r2SCAN meta-GGA predicts that Rb2KTlF6 (C2/m) has a K NQCC (absolute value) of 1.64 MHz, a highest pure quadrupole resonance frequency of potassium of 0.844 MHz, a principal EFG component Vzz at the Tl site of 1.46 ×10²¹ V/m² and a ηQ(Tl) of 0.98.
r2SCAN+rVV10 gives HAsTeO5 (#14) an As NQCC (absolute value) of 54.3 MHz, a highest pure quadrupole resonance frequency of arsenic of 27.8 MHz, a principal EFG component Vzz at the Te site of -47.1 ×10²¹ V/m² and a ηQ(Te) of 0.07.
r2SCAN+rVV10 predicts that CaSb2F12 (#5) has a Sb NQCC (absolute value) of 70.2 MHz and a highest pure quadrupole resonance frequency of antimony of 20.8 MHz.
r2SCAN+rVV10 gives BaIn2Te2S2 (#66) an In NQCC (absolute value) of 129 MHz, a highest pure quadrupole resonance frequency of indium of 21.4 MHz, a principal EFG component Vzz at the Te site of -35.3 ×10²¹ V/m², a ηQ(Te) of 0.58, a principal EFG component Vzz at the S site of -9.50 ×10²¹ V/m² and a ηQ(S) of 0.49.
r2SCAN meta-GGA gives NbRuRhGe (#119) a Ge NQCC (absolute value) of 18.9 MHz and a highest pure quadrupole resonance frequency of germanium of 3.14 MHz.
r2SCAN meta-GGA gives ZrNiAl2 (Cmcm) a Ni NQCC (absolute value) of 15.8 MHz, a highest pure quadrupole resonance frequency of nickel of 8.02 MHz, a principal EFG component Vzz at the Al site of 1.51 ×10²¹ V/m², a ηQ(Al) of 0.02, an Al NQCC (absolute value) of 5.37 MHz and a highest pure quadrupole resonance frequency of aluminum of 1.61 MHz.
r2SCAN meta-GGA gives CaMg3Pd (#65) a Pd NQCC (absolute value) of 66.5 MHz and a highest pure quadrupole resonance frequency of palladium of 19.9 MHz.
r2SCAN meta-GGA gives NiPt9Zn2 (#123) a Zn NQCC (absolute value) of 0.261 MHz and a highest pure quadrupole resonance frequency of zinc of 0.078 MHz.
r2SCAN+rVV10 gives Sr2GaBiSb (#59) a Ga NQCC (absolute value) of 34.7 MHz, a highest pure quadrupole resonance frequency of gallium of 19.2 MHz, a principal EFG component Vzz at the Bi site of 64.6 ×10²¹ V/m², a ηQ(Bi) of 0.30, a Bi NQCC (absolute value) of 659 MHz and a highest pure quadrupole resonance frequency of bismuth of 109 MHz.
r2SCAN meta-GGA predicts that In2Sn4Bi (#65) has a Bi NQCC (absolute value) of 143 MHz and a highest pure quadrupole resonance frequency of bismuth of 23.9 MHz.
r2SCAN meta-GGA predicts that Ca2PdPt2 (#71) has a Pd NQCC (absolute value) of 95.1 MHz and a highest pure quadrupole resonance frequency of palladium of 25.8 MHz.
r2SCAN meta-GGA gives La6Ru2Ga (#12) a Ga NQCC (absolute value) of 12.3 MHz and a highest pure quadrupole resonance frequency of gallium of 6.18 MHz.
r2SCAN meta-GGA gives K3NaV2O7 (#12) a V NQCC (absolute value) of 5.36 MHz and a highest pure quadrupole resonance frequency of vanadium of 1.14 MHz.
r2SCAN+rVV10 predicts that CaI2 (#164) has an I NQCC (absolute value) of 31.0 MHz and a highest pure quadrupole resonance frequency of iodine of 9.31 MHz.
r2SCAN meta-GGA gives Zn(BH4)2 (#98) a B NQCC (absolute value) of 0.945 MHz and a highest pure quadrupole resonance frequency of boron of 0.486 MHz.
r2SCAN meta-GGA predicts that CuInS2 (R3m) has an In NQCC (absolute value) of 217 MHz and a highest pure quadrupole resonance frequency of indium of 36.2 MHz.
r2SCAN+rVV10 predicts that CsNiThSe3 (#2) has a Ni NQCC (absolute value) of 20.3 MHz, a highest pure quadrupole resonance frequency of nickel of 10.3 MHz, a principal EFG component Vzz at the Th site of 9.96 ×10²¹ V/m², a ηQ(Th) of 0.02, a Th NQCC (absolute value) of 749 MHz and a highest pure quadrupole resonance frequency of thorium of 225 MHz.
r2SCAN+rVV10 predicts that Au2Bi2Sb (#166) has a Sb NQCC (absolute value) of 41.2 MHz and a highest pure quadrupole resonance frequency of antimony of 12.4 MHz.
r2SCAN meta-GGA gives Ga4Al2Bi (#12) an Al NQCC (absolute value) of 7.16 MHz, a highest pure quadrupole resonance frequency of aluminum of 2.11 MHz, a principal EFG component Vzz at the Bi site of -25.5 ×10²¹ V/m², a ηQ(Bi) of 0.53, a Bi NQCC (absolute value) of 260 MHz and a highest pure quadrupole resonance frequency of bismuth of 42.3 MHz.
r2SCAN meta-GGA gives ordered Cs0.5Na1.5U2MoO10 (#2) a Mo NQCC (absolute value) of 4.80 MHz and a highest pure quadrupole resonance frequency of molybdenum of 1.28 MHz.
r2SCAN meta-GGA predicts that SrCa2Au3 (#65) has a Ca NQCC (absolute value) of 0.493 MHz and a highest pure quadrupole resonance frequency of calcium of 0.104 MHz.
r2SCAN meta-GGA predicts that GdSiO3(OH) (#14) has a H NQCC (absolute value) of 0.267 MHz, a highest pure quadrupole resonance frequency of hydrogen of 0.202 MHz, a principal EFG component Vzz at the Si site of 3.59 ×10²¹ V/m² and a ηQ(Si) of 0.57.
r2SCAN meta-GGA gives CaPtNpO6 (#163) an O NQCC (absolute value) of 6.75 MHz and a highest pure quadrupole resonance frequency of oxygen of 1.95 MHz.
r2SCAN+rVV10 predicts that BaAg2SiSe2S2 (#5) has a S NQCC (absolute value) of 15.8 MHz and a highest pure quadrupole resonance frequency of sulfur of 8.77 MHz.